crystalline IrRe/a-Al₂O₃, with 4.5 O/nm² at the interface / r2SCAN (remark: a learned potential made the glass; this method failed its lab check) / effective work function 5.716 eV
Ru₃Ga/a-ZrO₂ / r2SCAN (remark: a learned potential made the glass; this method failed a lab check: effective work function on HfO₂) / effective work function 4.346 eV
MoTa/a-HfSiO₄ / r2SCAN (remark: a learned potential made the glass; this method failed a lab check: effective work function on HfO₂) / effective work function 4.239 eV
crystalline OsRu/a-HfO₂, with 4.5 O/nm² at the interface / r2SCAN (remark: a learned potential made the glass; this method failed its lab check) / effective work function 5.136 eV
Ba3Al on amorphous HfO2 / r2SCAN (remark: a learned potential made the glass; this method failed a lab check: effective work function on HfO₂) / effective work function 3.199 eV
AlSn on amorphous HfO2 / r2SCAN (remark: a learned potential made the glass; this method failed a lab check: effective work function on HfO₂) / effective work function 3.583 eV
CaW/a-ZrO₂ / r2SCAN (remark: a learned potential made the glass; this method failed a lab check: effective work function on HfO₂) / effective work function 3.56 eV
IrPt/a-Al₂O₃ / r2SCAN (remark: a learned potential made the glass; this method failed a lab check: effective work function on HfO₂) / effective work function 5.26 eV
largely disordered PdZr on amorphous ZrO2 with 7 O/nm² between them / r2SCAN (remark: a learned potential made the glass; this method failed its lab check) / effective work function 3.861 eV
crystalline NiRh/a-ZrO₂, with 4.5 O/nm² at the interface / r2SCAN (remark: a learned potential made the glass; this method failed its lab check) / effective work function 5.219 eV
Mn₃In/a-SiO₂ / r2SCAN (remark: a learned potential made the glass) / effective work function 4.283 eV / vacuum WF of the gate electrode with the dielectric removed 4.319 eV / work of separation W_sep without relaxation 0.163 J/m^2
CoTi/a-SiO₂ / r2SCAN (remark: a learned potential made the glass) / effective work function 3.73 eV / vacuum WF of the gate electrode with the dielectric removed 3.39 eV / work of separation W_sep without relaxation 2.01 J/m^2